Simulation summary

LaMoO3 (R-3) by r2SCAN+U => calculated density 6.39 g/cm3, energy relative to the most stable decomposition products 185 meV atom⁻¹
TlGdOSe (P4/nmm) by r2SCAN+rVV10 shifted to the HSE06 gap => refractive index perpendicular to the c axis at 589 nm 3.79, index of refraction along c at a wavelength of 589 nm 3.34
monoclinic CuBeGaSe3 (Cm, No. 8), Mg_Cu by r2SCAN with HSE06 band edges => trap level Et − Ev (-1/+1) 1.59 eV, trap depth Ec − Et (-1/+1) 0.20 eV
BaY2Te4 (Cmcm) by r2SCAN+rVV10 => energy above hull (E_hull) 28 meV atom⁻¹, atomisation energy per atom 4.81 eV atom⁻¹, calculated density 5.53 g/cm3, spin-orbit-corrected formation energy per atom -1.813 eV atom⁻¹
monoclinic RbNaZn2Br6 (C2/c, No. 15) by r2SCAN+rVV10 => ΔHf -1.33 eV atom⁻¹
monoclinic Rb3Ta2AsS11 (Cc, No. 9) by r2SCAN+rVV10 => electron band mass 2.10 m_0
tetragonal HfPt2Ag (P4/mmm, No. 123) by PBEsol => lowest ω_opt(Γ) (< 0 if imaginary) 103.0 cm^-1
orthorhombic Y3SiO (Pnma, No. 62) by r²SCAN (remark: metallic, and in good metals electrons carry most of the heat) => B/G 1.57, compressional wave velocity 5.74 km s⁻¹, shear-wave speed cs 3.37 km s⁻¹, average acoustic velocity 3.73 km s⁻¹, Debye characteristic temperature 404 K, minimum phonon thermal conductivity 0.92 W m-1 K-1
tetragonal LaNiRuB2 (I-4m2, No. 119) by r²SCAN => absorption cross section per unit volume of a small sphere in water from 400 to 700 nm 16 μm²/μm³, absorption cross section per unit volume of a small sphere in water from 700 to 1350 nm 6.5 μm²/μm³
orthorhombic Ru2PtAg (Pmmm, No. 47) by PBEsol => bulk elastic modulus 237 GPa
monoclinic Ba2AgAl2O6 (C2/m, No. 12) by LAK => density of states within about 0.4 eV of the Fermi energy 0.190 states/eV per atom
rhombohedral Ba4SrIn2 (R-3m, No. 166) by r²SCAN => intraband plasma frequency 1.78 eV, Fermi-surface rms average of vF 2.39 ×10⁵ m/s, ρ·λ 40.0 ×10⁻¹⁶ Ω m², lowest plasma frequency ωp 1.54 eV, max. plasma freq. 1.89 eV, product of resistivity and electron mean free path along the most favourable axis 36.7 ×10⁻¹⁶ Ω m²